Ti$_{2}$AlN MAX phase, dilute Nb impurity
functional: r2SCAN
remark: it replaces Ti; with a chemical potential of -0.88 eV for the replaced atom
heat of solution with respect to the pure elemental solute: -0.03 eV

Cr$_{5}$Ge$_{3}$ (I4/mcm), dilute Nb impurity
functional: r2SCAN
remark: it replaces Cr; with a chemical potential of -0.02 eV for the replaced atom
heat of solution with respect to the pure elemental solute: -0.78 eV

LaIrSi (P2$_{1}$3), dilute V impurity
functional: r2SCAN
remark: it replaces Si; with a chemical potential of -1.7 eV for the replaced atom
heat of solution with respect to the pure elemental solute: 0.89 eV

AlTi3N4 (Pm-3m), dilute Si solute
functional: r2SCAN
remark: it replaces Ti; with a chemical potential of -2.86 eV for the replaced atom
heat of solution with respect to the pure elemental solute: 0.51 eV